Simulation summary

r2SCAN+U run on tetragonal PdCrSbO6 (P42nm) finished: absolute value of the nuclear quadrupole coupling constant of antimony = 74.0 MHz, highest zero-field quadrupole resonance frequency of the Sb nuclei = 20.0 MHz
r2SCAN+rVV10 run on monoclinic C12H12Cl2N2Zn (P21/m) finished: absolute value of the nuclear quadrupole coupling constant of zinc = 13.1 MHz, highest zero-field quadrupole resonance frequency of the Zn nuclei = 3.76 MHz
r2SCAN+U run on rhombohedral Li2MnGeCl6 (R3) finished: absolute value of the nuclear quadrupole coupling constant of germanium = 1.74 MHz, highest zero-field quadrupole resonance frequency of the Ge nuclei = 0.289 MHz
r2SCAN run on orthorhombic BaNi5Sb2 (Immm) finished: absolute value of the nuclear quadrupole coupling constant of antimony = 168 MHz, highest zero-field quadrupole resonance frequency of the Sb nuclei = 49.6 MHz
r2SCAN run on orthorhombic NbVPd4 (Pmmm) finished: absolute value of the nuclear quadrupole coupling constant of vanadium = 2.66 MHz, highest zero-field quadrupole resonance frequency of the V nuclei = 0.526 MHz
r2SCAN run on monoclinic CaMgAg (C2/m) finished: absolute value of the nuclear quadrupole coupling constant of magnesium = 2.44 MHz, highest zero-field quadrupole resonance frequency of the Mg nuclei = 0.690 MHz, Ag-site Vzz = -6.28 ×10²¹ V/m², asymmetry parameter η of the Ag EFG tensor = 0.55
r2SCAN+rVV10 run on K2ZnTe2 (Ibam) finished: absolute value of the nuclear quadrupole coupling constant of zinc = 1.40 MHz, highest zero-field quadrupole resonance frequency of the Zn nuclei = 0.416 MHz, Te-site Vzz = -22.3 ×10²¹ V/m², asymmetry parameter η of the Te EFG tensor = 0.10
r2SCAN+U run on rhombohedral NaNiAsO4 (R-3) finished: absolute value of the nuclear quadrupole coupling constant of nickel = 0.475 MHz, highest zero-field quadrupole resonance frequency of the Ni nuclei = 0.238 MHz, As-site Vzz = -7.34 ×10²¹ V/m², asymmetry parameter η of the As EFG tensor = 0.00, absolute value of the nuclear quadrupole coupling constant of arsenic = 55.2 MHz, highest zero-field quadrupole resonance frequency of the As nuclei = 27.6 MHz